{"compound": "Gd3Si5/Ge(111) Schottky contact", "method": "r2SCAN with HSE06 band edges", "remark": "4f levels left out", "φ_Bn [eV]": 0.117, "φ_Bp [eV]": 0.535}
{"compound": "TaSi2/Si(110) Schottky contact, with P segregated at the interface", "method": "r2SCAN with HSE06 band edges", "remark": "this method failed its lab check", "φ_Bn [eV]": 0.37, "φ_Bp [eV]": 0.75}
{"compound": "Pt(111) on LaPO4(010) (monazite structure)", "method": "r2SCAN+rVV10 with HSE06 band edges", "φ_Bn [eV]": 4.52}
{"compound": "Pt/AlGaSb2(110) Schottky contact", "method": "r2SCAN with HSE06 band edges", "remark": "this method failed a lab check: a barrier's change between two contacts on one III–V crystal; this method failed a lab check: a barrier's change between two nitrides or other such compounds on Si or Ge", "φ_Bn [eV]": 0.538, "φ_Bp [eV]": 0.310}
{"compound": "LuSi/Ge(001) Schottky contact", "method": "r2SCAN with HSE06 band edges", "φ_Bn [eV]": 0.35, "φ_Bp [eV]": 0.30}
{"compound": "Nb(110) [Im-3m]/4H SiC(10-10)", "method": "r2SCAN+rVV10 with HSE06 band edges", "remark": "this method failed a lab check: a barrier's change between two metals on one substrate", "φ_Bn [eV]": 1.63, "φ_Bp [eV]": 1.51}
{"compound": "C49-TiSi2 on AlGaAs2(110)", "method": "r2SCAN with HSE06 band edges", "remark": "this method failed a lab check: a barrier's change between two contacts on one III–V crystal; this method failed a lab check: a barrier's change between two nitrides or other such compounds on Si or Ge", "φ_Bn [eV]": 0.641, "φ_Bp [eV]": 1.10}
{"compound": "interface between Bi(0001) and BeAl2O4(100) (olivine structure)", "method": "r2SCAN+rVV10 with HSE06 band edges", "φ_Bn [eV]": 5.17}
{"compound": "Ta2B/Ge(001) Schottky contact", "method": "r2SCAN with HSE06 band edges", "remark": "this method failed its lab check", "φ_Bn [eV]": 0.65, "φ_Bp [eV]": 0.00}
{"compound": "NiSb2/4H-SiC(0001) Schottky contact", "method": "r2SCAN with HSE06 band edges", "remark": "this method failed its lab check", "φ_Bn [eV]": 1.30, "φ_Bp [eV]": 1.83}
{"compound": "P63mc MoN(10-10) on R-3m NaLuS2(10-14)", "method": "r2SCAN+rVV10 with HSE06 band edges", "remark": "this method failed a lab check: a barrier's change between two metals on one substrate", "φ_Bn [eV]": 0.836, "φ_Bp [eV]": 2.41}
{"compound": "Co2Si(100) [Pnma]/CaGe2O5(10-1) [P-1]", "method": "r2SCAN+rVV10 with HSE06 band edges", "remark": "this method failed a lab check: a barrier's change between two metals on one substrate", "φ_Bn [eV]": 1.83, "φ_Bp [eV]": 2.84}
{"compound": "interface between In(101) and HfO2(100) (polar orthorhombic hafnia structure)", "method": "r2SCAN+rVV10 with HSE06 band edges", "φ_Bn [eV]": 1.55}
{"compound": "Al on BeTe(001)", "method": "r2SCAN with HSE06 band edges", "remark": "this method failed a lab check: a barrier's change between two contacts on one III–V crystal; this method failed a lab check: a barrier's change between two nitrides or other such compounds on Si or Ge", "φ_Bn [eV]": 1.41, "φ_Bp [eV]": 1.00}
{"compound": "YNi2(100) [Fd-3m]/AlGaN2(010) [Pmc21] [wurtzite (10-10)]", "method": "r2SCAN+rVV10 with HSE06 band edges", "remark": "this method failed a lab check: a barrier's change between two metals on one substrate", "φ_Bn [eV]": 1.80, "φ_Bp [eV]": 2.59}
{"compound": "Nb on AlN(000-1)", "method": "r2SCAN with HSE06 band edges", "remark": "this method failed its lab check", "φ_Bn [eV]": 0.67, "φ_Bp [eV]": 4.94}